Sr2Ag3Al (No. 8) by anisotropic Eliashberg theory in r²SCAN => superconducting temperature by anisotropic Eliashberg theory in r2SCAN 0.2 K